DFT (r2SCAN) run on Li₂NdGa (Fm3̄m, cubic) (remark: 4f moments left out) finished: magnetic moment per formula unit = 0.00 μB
DFT (r2SCAN) run on LiNiUSe₃ (P2₁/m, monoclinic) finished: magnetic moment per formula unit = 1.07 μB
DFT (r2SCAN) run on Ca₂MgCdZr₂Ti₂O₁₂ (P4₂, tetragonal) finished: magnetic moment per formula unit = 0.00 μB
r²SCAN+rVV10 run on Cs₂AgF₃ (Immm, orthorhombic) finished: magnetic moment per formula unit = 0.00 μB